Task: estimate the r²SCAN+D3(BJ) result for TaMo2Se4Te2 in #156.
Answer: unit-cell volume (Z = 1) 207.4 Å³

Q: What does HSE06 hybrid DFT give for the Au-Zn compound Au5Zn3 in #123?
A: The unit cell volume (8 atoms) is 130.4 Å³ and the volume per atom is 16.30 Å³.

Task: estimate the r²SCAN+rVV10 result for TlSbO4 in #109.
Answer: unit-cell volume 308.6 Å³, number of atoms in the cell 24 and volume per atom 12.86 Å³

Q: What does r2SCAN meta-GGA give for La4Ru3Al5 in Amm2?
A: The volume of the conventional unit cell (24 atoms) is 489.4 Å³.

Q: What does r2SCAN meta-GGA give for LiGdCoH6 in F-43m?
A: The conventional cell volume (Z = 4) is 299.9 Å³.

Q: What does r²SCAN0 give for Sr2CaWO6 in P21/c?
A: The conventional cell volume (Z = 2) is 273.2 Å³.

Q: What does r2SCAN meta-GGA give for the zirconium osmium carbide Zr5OsC3 in #123?
A: The unit cell volume is 138.7 Å³ and the number of formula units Z is 1.

Q: What does DFT (PBEsol) give for trinickel boride in #62?
A: The conventional cell volume is 145.8 Å³ and the number of formula units Z is 4.

Q: What does MACE-MPA-0 (machine-learned potential) give for ordered In0.25Ga0.5Al0.25P in #111?
A: The unit-cell volume is 178.5 Å³, the number of atoms in the cell is 8 and the volume per atom is 22.31 Å³.

Q: What does MACE-MPA-0 (machine-learned potential) give for ordered Ge2.5Si0.5N4 in #166?
A: The unit cell volume (hexagonal axes) is 415.6 Å³ and the number of atoms in the cell is 42.

Q: What does HSE06 hybrid DFT give for the bismuth magnesium scandium oxide BiMg2ScO6 in #146?
A: The cell volume V (hexagonal axes) is 346.5 Å³ and the number of atoms in the cell is 30.

Q: What does PET-MAD-S 1.6+D3(BJ) (machine-learned potential) give for ordered Na0.5Li0.5AgIn2S4 in #5?
A: The unit cell volume (32 atoms) is 774.7 Å³.

Q: What does r2SCAN meta-GGA give for the hafnium palladium phosphide Hf3Pd4P4 in #6?
A: The cell volume V (11 atoms) is 182.4 Å³.

Q: What does r²SCAN+U+rVV10 give for the sodium scandium vanadium bromide NaScVBr6 in #163?
A: The unit-cell volume is 502.4 Å³ and the number of formula units Z is 2.

Task: estimate the PBE0 result for the zirconium germanide Zr5Ge3 in #193.
Answer: unit cell volume 314.1 Å³ and number of atoms in the cell 16

Q: What does SevenNet-0 (machine-learned potential) give for Heusler Co2MnGa in Fm-3m?
A: The unit cell volume is 187.5 Å³ and the number of atoms in the cell is 16.

Task: estimate the r2SCAN meta-GGA result for the molybdenum lead antimonide Mo2Pb3Sb in #42.
Answer: cell volume V 533.8 Å³ and number of atoms in the cell 24

Task: estimate the WC result for the lithium copper bismuth sulfide LiCu2BiS4 in #121.
Answer: volume of the conventional unit cell (Z = 2) 329.4 Å³ and volume per atom 20.59 Å³

Task: estimate the PET-OMat-S (machine-learned potential) result for ScAl5B2N8 in #156.
Answer: cell volume V 159.9 Å³ and number of formula units Z 1

Q: What does revTPSS give for NiMo in Pm-3m?
A: The volume of the conventional unit cell is 26.02 Å³, the number of formula units Z is 1 and the volume per atom is 13.01 Å³.

Task: estimate the r2SCAN meta-GGA result for the Sc-Ru-Ir compound Sc2RuIr in #123.
Answer: volume of the unit cell (4 atoms) 65.53 Å³ and volume per atom 16.38 Å³

Task: estimate the rev-vdW-DF2 result for carbon tetrafluoride in #36.
Answer: unit-cell volume (Z = 4) 256.3 Å³ and volume per atom 12.81 Å³

Q: What does r2SCAN meta-GGA give for KNaBi8O12I2 in #71?
A: The unit-cell volume is 1231 Å³ and the number of formula units Z is 2.

Task: estimate the r²SCAN+rVV10 result for GdOAt in #129.
Answer: volume of the conventional unit cell (6 atoms) 152.0 Å³

Q: What does r2SCAN meta-GGA give for L12 Ag3Au in #221?
A: The unit cell volume (Z = 1) is 69.36 Å³.

Q: What does DFT (PBEsol) give for Mg3ZnS4 in C2/m?
A: The unit cell volume is 271.9 Å³ and the number of atoms in the cell is 16.

Task: estimate the r2SCAN meta-GGA result for the Fe-Al-Sn compound Fe3Al2Sn in #164 (remark: doubtful).
Answer: volume of the conventional unit cell 82.77 Å³ and number of atoms in the cell 6

Task: estimate the PET-MAD-S 1.6 (machine-learned potential) result for the Sr-Tl compound SrTl3 in #221.
Answer: cell volume V 121.3 Å³ and number of atoms in the cell 4

Task: estimate the r2SCAN meta-GGA result for the lead thorium selenide PbThSe in #63.
Answer: volume of the unit cell 341.6 Å³ and number of formula units Z 4

Task: estimate the r²SCANh result for double perovskite Ba2LuSbO6.
Answer: cell volume (40 atoms) 581.6 Å³ and volume per atom 14.54 Å³

Task: estimate the r²SCAN+rVV10 result for CuIn3Sb2Te2 in #5.
Answer: unit-cell volume 519.0 Å³ and number of atoms in the cell 16

Q: What does r2SCAN meta-GGA give for the potassium tantalum sulfide KTaS3 in #36?
A: The cell volume (20 atoms) is 560.4 Å³.